## Ag₂AsS₃ (Imm2, #44)
MACE-MPA-0 (machine-learned potential) results
unit-cell volume: 276.8 Å³
number of formula units Z: 2

## Al₂GaB₆ (R3̄m, #166)
HSE06 results
unit-cell volume (hexagonal axes): 236.6 Å³
number of atoms in the cell: 27

## Au₅Pt₃ (P4/mmm, #123)
vdW-DF3-opt2 results
unit-cell volume (Z = 1): 132.5 Å³

## ScV3CoO8 (Cc)
PBE+U results
unit-cell volume (Z = 4): 594.9 Å³
volume per atom: 11.44 Å³